First-principles data

HSE06+D3(BJ) run on trigonal Hf₂NbS₃Te₃ (P3m1) (remark: doubtful: it includes the strain energy of another functional's geometry) finished: ΔEf = -1.16 eV per atom
r2SCAN meta-GGA run on monoclinic Cu₂Ag₂In (Cm) finished: ΔEf = 0.05 eV per atom